Simulation summary

Task: estimate the DFT (r2SCAN) result for Rh12IrPt3 (P4/mmm).
Answer: formation energy relative to the convex hull 3 meV/atom, cohesive energy Ec 5.61 eV atom⁻¹, N(EF) 1.35 per eV per atom, unenhanced Sommerfeld coefficient γ 50.7 mJ/(mol K²), mass density 14.88 g cm⁻³ and formation energy per atom including spin-orbit coupling -0.031 eV atom⁻¹

Q: What does DFT (r2SCAN) give for ScTi2Zn3 (P4/mmm)?
A: The formation energy relative to the convex hull is 30 meV/atom, the cohesive energy Ec is 3.25 eV atom⁻¹, the N(EF) is 0.42 per eV per atom, the unenhanced Sommerfeld coefficient γ is 5.94 mJ/(mol K²) and the mass density is 5.70 g cm⁻³.